Compound, Space group, System, Theory, Remark, Energy relative to the P3m1 order with 20% unlike pairs [meV/atom]
NbMo2SiC4, P3m1, P3m1 order with 40% unlike pairs, mBEEF, doubtful: it includes the strain energy of another functional's geometry, 21.71